According to PET-MAD-S 1.6 (machine-learned potential), BaZnIn6 [P4/mmm] has a ΔE_f of -0.3 eV per atom.

According to DFT (r2SCAN), CrMn3Ni12 [P4/mmm] has a ΔE_f of -0.1 eV per atom.

According to r2SCAN+rVV10, C8H8Cl2N4 [P-1] has a ΔE_f of -0.1 eV per atom.

According to r2SCAN+rVV10, K2LiTbCl6 [P21/c] has a ΔE_f of -2.5 eV per atom.

At the r2SCAN+rVV10 level, Hg4Br [C2/m] shows a ΔE_f of -0.2 eV per atom.

According to hybrid DFT (HSE06), SrPb3S4 [Pm-3m] has a ΔE_f of -1.0 eV per atom.

According to r2SCAN+rVV10, LiAgBr2 [P3m1] has a ΔE_f of -1.0 eV per atom.

At the r2SCAN+rVV10 level, K2Ag3Br8 [C2/m] shows a ΔE_f of -0.8 eV per atom.

According to r2SCAN+rVV10, BaSe3 [P-421m] has a ΔE_f of -1.3 eV per atom.

At the BLYP level, SrBiO3 [R-3] (remark: doubtful: it includes the strain energy of another functional's geometry) shows a ΔE_f of -1.8 eV per atom.

At the DFT (LDA) level, Ca4Pt4ZnCd [Pmmn] (superlattice period 2 + 2) (remark: doubtful: it includes the strain energy of another functional's geometry) shows a ΔE_f of -0.9 eV per atom.

According to DFT-PBEsol, PbSnSe2 [P4/nmm] has a ΔE_f of -0.5 eV per atom.